Computed values

Compound & Space group & Functional & Result \\
\hline
In$_{2}$SbS & P4/mmm & DFT (PBEsol) & unit cell volume 98.81 Å³; number of formula units Z 1 \\
SrMgS2O8 & R-3 & r²SCAN-L & conventional cell volume (hexagonal axes) 421.5 Å³; number of atoms in the cell 36 \\
Sr$_{3}$Hg$_{2}$P$_{4}$ & C2/m & PET-MAD-S 1.6 (machine-learned potential) & conventional cell volume 445.0 Å³; number of atoms in the cell 18 \\
CaLaAlSiN4 & I-4 & hybrid DFT (HSE06) & unit cell volume (Z = 2) 206.7 Å³ \\
Tl3AsSe2S & Cm & PET-OMat-S (machine-learned potential) & volume of the unit cell 432.2 Å³; number of atoms in the cell 14 \\
Cs$_{2}$PbF$_{6}$ & P$\bar{3}$m1 & DFT (PBEsol) & volume of the conventional unit cell 177.9 Å³; number of atoms in the cell 9 \\
NaZrO(PO$_{4}$) & C2/c & r²SCAN+rVV10 & cell volume V 403.5 Å³; number of atoms in the cell 32; volume per atom 12.61 Å³ \\
Hf$_{2}$TiCN & R3m & DFT (r2SCAN) & volume of the unit cell (hexagonal axes, Z = 3) 202.8 Å³ \\
K$_{3}$Li$_{5}$S$_{4}$ & P$\bar{4}$3m & DFT (PBEsol) & cell volume V (12 atoms) 271.0 Å³ \\
Ga$_{2}$AlP$_{3}$ & P6$_{3}$mc & optB88-vdW & cell volume V (12 atoms) 255.9 Å³ \\
4H-Si & P63/mmc & DFT (PBE) & unit cell volume (8 atoms) 163.4 Å³ \\
triphylite (LiFePO$_{4}$) & - & PET-OMat-S (machine-learned potential) & conventional cell volume (Z = 4) 301.4 Å³ \\
HfZrNb$_{2}$Sn$_{2}$ & Fmm2 & PET-OMat-S (machine-learned potential) & conventional cell volume 511.4 Å³; number of atoms in the cell 24; volume per atom 21.31 Å³ \\
ZrSn$_{2}$Se$_{6}$ & C2/m & optB88-vdW & unit-cell volume (18 atoms) 489.6 Å³ \\
PtZnAg7 & Imm2 & PET-OMat-S (machine-learned potential) & unit cell volume (18 atoms) 308.6 Å³; volume per atom 17.14 Å³ \\
Cs$_{2}$NaCmI$_{6}$ & Fm$\bar{3}$m & r²SCAN+rVV10 & unit cell volume 1817 Å³; number of atoms in the cell 40 \\